First-principles data

We ran DFT (r2SCAN) on Mo3Nb2 (space group I4/mmm, no. 139) (remark: metallic, and in good metals electrons carry most of the heat) and found that its carrier thermal conductivity at 300 K according to the Wiedemann–Franz law is 140 W/(m·K), its B/G is 2.49, its longitudinal acoustic velocity is 6.13 km/s, its shear-wave speed c_s is 3.14 km/s, its average elastic wave velocity v_m is 3.51 km/s, its Debye temperature is 411 K and its glass limit of κ_lat is 1.1 W/(m·K). Experimentally, Nb0.4Mo0.6 (alloy, bcc, Im-3m) has a Debye temperature of 429 K (calorimetric). We ran DFT (r2SCAN) on Pt5ZnAl2 (space group Cmmm) (remark: metallic, and in good metals electrons carry most of the heat) and found that its carrier thermal conductivity at 300 K according to the Wiedemann–Franz law is 35 W/(m·K), its B/G is 2.40, its longitudinal acoustic velocity is 4.71 km/s, its shear-wave speed c_s is 2.44 km/s, its average elastic wave velocity v_m is 2.73 km/s, its Debye temperature is 334 K and its glass limit of κ_lat is 0.90 W/(m·K). We ran DFT (r2SCAN) on IrCo5Nb2 (space group Amm2, no. 38) (remark: metallic, and in good metals electrons carry most of the heat) and found that its carrier thermal conductivity at 300 K according to the Wiedemann–Franz law is 51 W/(m·K), its B/G is 2.03, its longitudinal acoustic velocity is 5.57 km/s, its shear-wave speed c_s is 3.03 km/s, its average elastic wave velocity v_m is 3.38 km/s, its Debye temperature is 432 K and its glass limit of κ_lat is 1.2 W/(m·K). When Sn5Cu6 (space group C2/c, no. 15) (for T = 300 K) is calculated with DFT (r2SCAN) (remark: metallic, and in good metals electrons carry most of the heat; the lattice part leaves out scattering by electrons, so may be too high), the electronic thermal conductivity at 300 K from the Wiedemann–Franz law (PBEsol) is 65 W/(m·K), the lattice component of thermal conductivity (κ_l) is 1.5 W/(m·K), the lattice contribution to thermal conductivity in the isotopically pure limit is 1.5 W/(m·K), the lattice thermal conductivity of a polycrystal with 100 nm grains is 1.2 W/(m·K), the lattice component of thermal diffusivity is 0.66 mm²/s, the heat capacity at constant volume (C_v) is 2.27 MJ/(m³ K) and the heat-capacity-weighted anharmonic phonon linewidth as a percentage of frequency is 3.5. Experiment gives Sn5Cu6 (η, P63/mmc) a thermal conductivity of 34.1 W/(m K) (298 K). We ran DFT (r2SCAN) on In4Ag2Sc (space group P4/mmm, no. 123) (remark: metallic, and in good metals electrons carry most of the heat) and found that its carrier thermal conductivity at 300 K according to the Wiedemann–Franz law is 43 W/(m·K), its B/G is 2.32, its longitudinal acoustic velocity is 3.79 km/s, its shear-wave speed c_s is 1.98 km/s, its average elastic wave velocity v_m is 2.22 km/s, its Debye temperature is 235 K and its glass limit of κ_lat is 0.55 W/(m·K). When Ag4Mg2Sr (space group I4/mmm, no. 139) is calculated with DFT (r2SCAN) (remark: metallic, and in good metals electrons carry most of the heat), the carrier thermal conductivity at 300 K according to the Wiedemann–Franz law is 67 W/(m·K), the B/G is 2.60, the longitudinal acoustic velocity is 3.70 km/s, the shear-wave speed c_s is 1.87 km/s, the average elastic wave velocity v_m is 2.09 km/s, the Debye temperature is 225 K and the glass limit of κ_lat is 0.54 W/(m·K). We ran DFT (r2SCAN) on ZrGeSb (space group P4/nmm, no. 129) (remark: metallic, and in good metals electrons carry most of the heat) and found that its carrier thermal conductivity at 300 K according to the Wiedemann–Franz law is 32 W/(m·K), its B/G is 1.34, its longitudinal acoustic velocity is 5.31 km/s, its shear-wave speed c_s is 3.25 km/s, its average elastic wave velocity v_m is 3.59 km/s, its Debye temperature is 386 K and its glass limit of κ_lat is 0.86 W/(m·K). When Ag3SF2 (space group Immm) is calculated with DFT (r2SCAN) (remark: metallic, and in good metals electrons carry most of the heat), the carrier thermal conductivity at 300 K according to the Wiedemann–Franz law is 9.5 W/(m·K), the B/G is 8.76, the longitudinal acoustic velocity is 3.59 km/s, the shear-wave speed c_s is 1.13 km/s, the average elastic wave velocity v_m is 1.29 km/s, the Debye temperature is 152 K and the glass limit of κ_lat is 0.51 W/(m·K).